* Ba$_{2}$Ni$_{3}$F$_{10}$ [C2/m, No. 12]: r²SCAN+U isochoric heat capacity C$_{V}$ at T = 50 K 69 J/(mol K), isochoric heat capacity C$_{V}$ at T = 100 K 170 J/(mol K), isochoric heat capacity C$_{V}$ at T = 200 K 284 J/(mol K), isochoric heat capacity C$_{V}$ at T = 298 K 326 J/(mol K), isochoric heat capacity C$_{V}$ at T = 600 K 362 J/(mol K), isochoric heat capacity C$_{V}$ at T = 1000 K 369 J/(mol K)
* Mg$_{2}$Cu [Fddd, No. 70]: DFT (r2SCAN) isochoric heat capacity C$_{V}$ at T = 50 K 16.2 J/(mol K), isochoric heat capacity C$_{V}$ at T = 100 K 43.5 J/(mol K), isochoric heat capacity C$_{V}$ at T = 200 K 64.2 J/(mol K), isochoric heat capacity C$_{V}$ at T = 298 K 69.6 J/(mol K), isochoric heat capacity C$_{V}$ at T = 600 K 73.5 J/(mol K), isochoric heat capacity C$_{V}$ at T = 1000 K 74.4 J/(mol K); vs experiment: heat capacity 73.86 J/(mol K) (290 to 373 K)
* Ba$_{3}$AlN$_{3}$ [P6$_{3}$/m, No. 176]: DFT (r2SCAN) isochoric heat capacity C$_{V}$ at T = 50 K 51.8 J/(mol K), isochoric heat capacity C$_{V}$ at T = 100 K 91.7 J/(mol K), isochoric heat capacity C$_{V}$ at T = 200 K 130.2 J/(mol K), isochoric heat capacity C$_{V}$ at T = 298 K 148.4 J/(mol K), isochoric heat capacity C$_{V}$ at T = 600 K 166.6 J/(mol K), isochoric heat capacity C$_{V}$ at T = 1000 K 171.5 J/(mol K)
* Co3Al3Si [R-3m]: DFT (r2SCAN) isochoric heat capacity C$_{V}$ at T = 50 K 16.8 J/(mol K), isochoric heat capacity C$_{V}$ at T = 100 K 68.6 J/(mol K), isochoric heat capacity C$_{V}$ at T = 200 K 129.5 J/(mol K), isochoric heat capacity C$_{V}$ at T = 298 K 151.2 J/(mol K), isochoric heat capacity C$_{V}$ at T = 600 K 168.0 J/(mol K), isochoric heat capacity C$_{V}$ at T = 1000 K 172.2 J/(mol K)
* CdO (cadmium oxide) [P6$_{3}$/mmc, No. 194]: DFT (r2SCAN) isochoric heat capacity C$_{V}$ at T = 50 K 11.8 J/(mol K), isochoric heat capacity C$_{V}$ at T = 100 K 23.6 J/(mol K), isochoric heat capacity C$_{V}$ at T = 200 K 37.6 J/(mol K), isochoric heat capacity C$_{V}$ at T = 298 K 43.4 J/(mol K), isochoric heat capacity C$_{V}$ at T = 600 K 48.0 J/(mol K), isochoric heat capacity C$_{V}$ at T = 1000 K 49.2 J/(mol K); vs experiment: CdO (Fm-3m): heat capacity 43.43 J/(mol K)
* KSr$_{4}$(BO$_{3}$)$_{3}$ [Ama2, No. 40]: DFT (r2SCAN) isochoric heat capacity C$_{V}$ at T = 50 K 63 J/(mol K), isochoric heat capacity C$_{V}$ at T = 100 K 158 J/(mol K), isochoric heat capacity C$_{V}$ at T = 200 K 252 J/(mol K), isochoric heat capacity C$_{V}$ at T = 298 K 299 J/(mol K), isochoric heat capacity C$_{V}$ at T = 600 K 372 J/(mol K), isochoric heat capacity C$_{V}$ at T = 1000 K 403 J/(mol K)
* A15 V$_{3}$Ir: DFT (r2SCAN) isochoric heat capacity C$_{V}$ at T = 50 K 13.6 J/(mol K), isochoric heat capacity C$_{V}$ at T = 100 K 47.6 J/(mol K), isochoric heat capacity C$_{V}$ at T = 200 K 80.4 J/(mol K), isochoric heat capacity C$_{V}$ at T = 298 K 90.0 J/(mol K), isochoric heat capacity C$_{V}$ at T = 600 K 97.2 J/(mol K), isochoric heat capacity C$_{V}$ at T = 1000 K 98.8 J/(mol K)
* Co21Sn2B6 [Fm-3m]: DFT (r2SCAN) isochoric heat capacity C$_{V}$ at T = 50 K 99 J/(mol K), isochoric heat capacity C$_{V}$ at T = 100 K 316 J/(mol K), isochoric heat capacity C$_{V}$ at T = 200 K 536 J/(mol K), isochoric heat capacity C$_{V}$ at T = 298 K 621 J/(mol K), isochoric heat capacity C$_{V}$ at T = 600 K 693 J/(mol K), isochoric heat capacity C$_{V}$ at T = 1000 K 713 J/(mol K)
* AgCuZnSnTe$_{4}$ [I$\bar{4}$, No. 82]: r²SCAN+rVV10 isochoric heat capacity C$_{V}$ at T = 50 K 94.4 J/(mol K), isochoric heat capacity C$_{V}$ at T = 100 K 155.2 J/(mol K), isochoric heat capacity C$_{V}$ at T = 200 K 186.4 J/(mol K), isochoric heat capacity C$_{V}$ at T = 298 K 193.6 J/(mol K), isochoric heat capacity C$_{V}$ at T = 600 K 198.4 J/(mol K), isochoric heat capacity C$_{V}$ at T = 1000 K 199.2 J/(mol K)
* Li$_{2}$SrSnS$_{4}$ [I$\bar{4}$2m, No. 121]: DFT (r2SCAN) isochoric heat capacity C$_{V}$ at T = 50 K 47.2 J/(mol K), isochoric heat capacity C$_{V}$ at T = 100 K 103.2 J/(mol K), isochoric heat capacity C$_{V}$ at T = 200 K 160.0 J/(mol K), isochoric heat capacity C$_{V}$ at T = 298 K 179.2 J/(mol K), isochoric heat capacity C$_{V}$ at T = 600 K 194.4 J/(mol K), isochoric heat capacity C$_{V}$ at T = 1000 K 197.6 J/(mol K)
* Mn$_{3}$Nb$_{6}$O$_{11}$ [P$\bar{3}$m1, No. 164]: r²SCAN+U isochoric heat capacity C$_{V}$ at T = 50 K 38 J/(mol K), isochoric heat capacity C$_{V}$ at T = 100 K 144 J/(mol K), isochoric heat capacity C$_{V}$ at T = 200 K 312 J/(mol K), isochoric heat capacity C$_{V}$ at T = 298 K 394 J/(mol K), isochoric heat capacity C$_{V}$ at T = 600 K 468 J/(mol K), isochoric heat capacity C$_{V}$ at T = 1000 K 488 J/(mol K)
* Bi2FeCrO6 [R3]: r²SCAN+U isochoric heat capacity C$_{V}$ at T = 50 K 40 J/(mol K), isochoric heat capacity C$_{V}$ at T = 100 K 90 J/(mol K), isochoric heat capacity C$_{V}$ at T = 200 K 166 J/(mol K), isochoric heat capacity C$_{V}$ at T = 298 K 202 J/(mol K), isochoric heat capacity C$_{V}$ at T = 600 K 236 J/(mol K), isochoric heat capacity C$_{V}$ at T = 1000 K 244 J/(mol K)
* Cd2FeGeO4 [P1]: r²SCAN+U isochoric heat capacity C$_{V}$ at T = 50 K 47.2 J/(mol K), isochoric heat capacity C$_{V}$ at T = 100 K 94.4 J/(mol K), isochoric heat capacity C$_{V}$ at T = 200 K 142.4 J/(mol K), isochoric heat capacity C$_{V}$ at T = 298 K 165.6 J/(mol K), isochoric heat capacity C$_{V}$ at T = 600 K 188.8 J/(mol K), isochoric heat capacity C$_{V}$ at T = 1000 K 195.2 J/(mol K)
* La3InS6 [P21212]: DFT (r2SCAN) isochoric heat capacity C$_{V}$ at T = 50 K 69 J/(mol K), isochoric heat capacity C$_{V}$ at T = 100 K 152 J/(mol K), isochoric heat capacity C$_{V}$ at T = 200 K 215 J/(mol K), isochoric heat capacity C$_{V}$ at T = 298 K 233 J/(mol K), isochoric heat capacity C$_{V}$ at T = 600 K 245 J/(mol K), isochoric heat capacity C$_{V}$ at T = 1000 K 248 J/(mol K)
* AgScW$_{2}$O$_{8}$ [C2/c, No. 15]: DFT (r2SCAN) isochoric heat capacity C$_{V}$ at T = 50 K 43 J/(mol K), isochoric heat capacity C$_{V}$ at T = 100 K 101 J/(mol K), isochoric heat capacity C$_{V}$ at T = 200 K 181 J/(mol K), isochoric heat capacity C$_{V}$ at T = 298 K 226 J/(mol K), isochoric heat capacity C$_{V}$ at T = 600 K 275 J/(mol K), isochoric heat capacity C$_{V}$ at T = 1000 K 289 J/(mol K)
* δ-AuSn [P63/mmc]: DFT (r2SCAN) isochoric heat capacity C$_{V}$ at T = 50 K 30.4 J/(mol K), isochoric heat capacity C$_{V}$ at T = 100 K 43.0 J/(mol K), isochoric heat capacity C$_{V}$ at T = 200 K 48.0 J/(mol K), isochoric heat capacity C$_{V}$ at T = 298 K 49.0 J/(mol K), isochoric heat capacity C$_{V}$ at T = 600 K 49.6 J/(mol K), isochoric heat capacity C$_{V}$ at T = 1000 K 49.8 J/(mol K); vs experiment: heat capacity 12.06 cal/(mol K) (298.15 K)
* ZnBeS$_{2}$ [P3m1, No. 156]: DFT (r2SCAN) isochoric heat capacity C$_{V}$ at T = 50 K 13.6 J/(mol K), isochoric heat capacity C$_{V}$ at T = 100 K 36.0 J/(mol K), isochoric heat capacity C$_{V}$ at T = 200 K 68.4 J/(mol K), isochoric heat capacity C$_{V}$ at T = 298 K 82.8 J/(mol K), isochoric heat capacity C$_{V}$ at T = 600 K 94.8 J/(mol K), isochoric heat capacity C$_{V}$ at T = 1000 K 98.0 J/(mol K)
* SrCoIrO$_{6}$ [P312, No. 149]: r²SCAN+U isochoric heat capacity C$_{V}$ at T = 50 K 29.7 J/(mol K), isochoric heat capacity C$_{V}$ at T = 100 K 69.3 J/(mol K), isochoric heat capacity C$_{V}$ at T = 200 K 131.4 J/(mol K), isochoric heat capacity C$_{V}$ at T = 298 K 168.3 J/(mol K), isochoric heat capacity C$_{V}$ at T = 600 K 207.0 J/(mol K), isochoric heat capacity C$_{V}$ at T = 1000 K 217.8 J/(mol K)
* Pb$_{2}$CdBr$_{6}$ [P$\bar{3}$, No. 147]: r²SCAN+rVV10 isochoric heat capacity C$_{V}$ at T = 50 K 134.1 J/(mol K), isochoric heat capacity C$_{V}$ at T = 100 K 192.6 J/(mol K), isochoric heat capacity C$_{V}$ at T = 200 K 216.0 J/(mol K), isochoric heat capacity C$_{V}$ at T = 298 K 220.5 J/(mol K), isochoric heat capacity C$_{V}$ at T = 600 K 223.2 J/(mol K), isochoric heat capacity C$_{V}$ at T = 1000 K 224.1 J/(mol K)
* GaIrS$_{3}$ [P2$_{1}$/m, No. 11]: r²SCAN+rVV10 isochoric heat capacity C$_{V}$ at T = 50 K 22.5 J/(mol K), isochoric heat capacity C$_{V}$ at T = 100 K 55.0 J/(mol K), isochoric heat capacity C$_{V}$ at T = 200 K 95.0 J/(mol K), isochoric heat capacity C$_{V}$ at T = 298 K 109.5 J/(mol K), isochoric heat capacity C$_{V}$ at T = 600 K 120.5 J/(mol K), isochoric heat capacity C$_{V}$ at T = 1000 K 123.0 J/(mol K)
* TlTbS$_{2}$ [R$\bar{3}$m, No. 166]: r²SCAN+rVV10 isochoric heat capacity C$_{V}$ at T = 50 K 40.4 J/(mol K), isochoric heat capacity C$_{V}$ at T = 100 K 68.4 J/(mol K), isochoric heat capacity C$_{V}$ at T = 200 K 89.2 J/(mol K), isochoric heat capacity C$_{V}$ at T = 298 K 94.4 J/(mol K), isochoric heat capacity C$_{V}$ at T = 600 K 98.4 J/(mol K), isochoric heat capacity C$_{V}$ at T = 1000 K 99.2 J/(mol K)
* Tl$_{3}$Co(NO$_{2}$)$_{6}$ (thallium cobaltinitrite) [Fm$\bar{3}$, No. 202]: r²SCAN+U isochoric heat capacity C$_{V}$ at T = 50 K 145 J/(mol K), isochoric heat capacity C$_{V}$ at T = 100 K 231 J/(mol K), isochoric heat capacity C$_{V}$ at T = 200 K 321 J/(mol K), isochoric heat capacity C$_{V}$ at T = 298 K 372 J/(mol K), isochoric heat capacity C$_{V}$ at T = 600 K 464 J/(mol K), isochoric heat capacity C$_{V}$ at T = 1000 K 510 J/(mol K)
* LaMg3Sb3 [R-3]: r²SCAN+rVV10 isochoric heat capacity C$_{V}$ at T = 50 K 63.0 J/(mol K), isochoric heat capacity C$_{V}$ at T = 100 K 118.3 J/(mol K), isochoric heat capacity C$_{V}$ at T = 200 K 156.1 J/(mol K), isochoric heat capacity C$_{V}$ at T = 298 K 165.9 J/(mol K), isochoric heat capacity C$_{V}$ at T = 600 K 172.2 J/(mol K), isochoric heat capacity C$_{V}$ at T = 1000 K 173.6 J/(mol K)
* cubic Ni$_{3}$B$_{7}$O$_{13}$I boracite: r²SCAN+U isochoric heat capacity C$_{V}$ at T = 50 K 43 J/(mol K), isochoric heat capacity C$_{V}$ at T = 100 K 106 J/(mol K), isochoric heat capacity C$_{V}$ at T = 200 K 228 J/(mol K), isochoric heat capacity C$_{V}$ at T = 298 K 324 J/(mol K), isochoric heat capacity C$_{V}$ at T = 600 K 487 J/(mol K), isochoric heat capacity C$_{V}$ at T = 1000 K 552 J/(mol K)